Calculated properties

Al5Sb3Po3 (Pmm2) by r2SCAN+rVV10 shifted to the HSE06 gap -> theoretical absorption onset energy minus bandgap 0.51 eV, energy at which direct absorption first reaches 10 per micrometre 2.46 eV, 589 nm absorption coefficient due to k-conserving transitions 3.1 per μm, photovoltaic efficiency limit of a 0.5 μm film from direct optical transitions 17.1 %
tetragonal copper indium telluride CuIn₅Te₈ (P-42m) by r2SCAN+rVV10 and r2SCAN -> second-order elastic constant C11 43.4 GPa, second-order elastic constant C12 25.0 GPa, second-order elastic constant C13 24.2 GPa, second-order elastic constant C33 45.0 GPa, second-order elastic constant C44 22.1 GPa, second-order elastic constant C66 23.8 GPa
Ti2NiPdCu2In2 (P-4m2) by r2SCAN -> unscreened Drude plasma energy 3.12 eV, minimum unscreened plasma energy over polarizations 3.05 eV, lowest plasmon energy 13.50 eV, total solar absorptance of an opaque surface 49 %, visible light transmittance of a 10 nm film 30 %, spectral width of the hyperbolic regime 0.00 eV
C32H34N2O2S2 (P-1) by r2SCAN+rVV10 shifted to the HSE06 gap -> refractive index n (λ → ∞) 2.06, high-frequency dielectric constant ε_∞ 4.25, real refractive index (589 nm) 1.78, Δn(λ → ∞) 0.948, birefringence Δn at 589 nm 0.794, energy at which direct absorption first reaches 1 per micrometre 1.51 eV
V₂AlC MAX phase (P6₃/mmc) by r2SCAN+D3(BJ)-ATM -> DOS within ~0.2 eV of E_F 0.536 states/eV per atom
orthorhombic SrRhGa₂ intermetallic (Pnma) by r2SCAN -> unscreened Drude plasma energy 1.96 eV, minimum unscreened plasma energy over polarizations 1.49 eV, lowest plasmon energy 13.42 eV, Q_LSP (−ε′/ε″) at 633 nm 0.10, total solar absorptance of an opaque surface 47 %, visible light transmittance of a 10 nm film 28 %
triclinic DyMoO₄Br (P-1) by r2SCAN -> second-order elastic constant C45 2.5 GPa, second-order elastic constant C46 4.5 GPa, second-order elastic constant C56 2.0 GPa
monoclinic zirconium chromium vanadium carbide ZrCrV₄C₂ (C2/m), superlattice period 2 + 2 by PBEsol -> DOS within ~0.4 eV of E_F 0.725 states/eV per atom